DFT results

r2SCAN run on ThCr2Si2-type Co₂NpSi₂ finished: magnetic moment = 0.00 μB/formula unit
PBEsol+SOC run on CoFe in P-3m1 (remark: not the ground state) finished: magnetic moment = 4.09 μB/formula unit
r2SCAN run on Ru₂Si in Pnma, no. 62 finished: magnetic moment = 0.00 μB/formula unit
OFR2 run on Sr2CoIn2O6 in C2/m (remark: another spin order may be lower) finished: magnetic moment = 3.01 μB/formula unit
r2SCAN run on EuSnNSb in P3m1 (remark: another spin order may be lower) finished: magnetic moment = 6.99 μB/formula unit
r2SCAN run on Cr₃F₁₂Rb₂Tl in R3̄m, no. 166 (remark: another spin order may be lower) finished: magnetic moment = 9.0 μB/formula unit
r2SCAN run on MgTlBiH in P4/nmm finished: magnetic moment = 0.00 μB/formula unit
r2SCAN run on CaMnSb₂ in P4/nmm, no. 129 finished: magnetic moment = 0.00 μB/formula unit
r²SCAN+rVV10 run on F₆O₂PSb in P1̄, no. 2 finished: magnetic moment = 0.00 μB/formula unit
r2SCAN run on Rb2FeBr4 in I4/mmm (remark: not the ground state) finished: magnetic moment = 4.00 μB/formula unit
r2SCAN run on NSc₄ in R3̄m, no. 166 (remark: the magnetic order is undecided) finished: magnetic moment = 1.49 μB/formula unit
r2SCAN run on AsMn in P3m1, no. 156 finished: magnetic moment = 0.00 μB/formula unit
r2SCAN run on Hf₆NiSi₂ in P6̄2m, no. 189 finished: magnetic moment = 0.00 μB/formula unit
r2SCAN run on Sr2ZnWO6 in P21/c finished: magnetic moment = 0.00 μB/formula unit
r2SCAN run on Cu₃MnO₁₂Ru₄ in Im3̄, no. 204 finished: magnetic moment = 10.0 μB/formula unit
r²SCAN+D4 run on Ga₂GeSe₄ in R3̄m, no. 166 finished: magnetic moment = 0.00 μB/formula unit